Computed values

[r2SCAN meta-GGA] RuNi₃Si₂(010) in No. 26, NSP calculation: surface energy σ = 2.15 J m-2
[r2SCAN meta-GGA] AlGa₂N₂Sb in No. 156: DOS near EF (about ±0.4 eV) = 0.175 states/eV per atom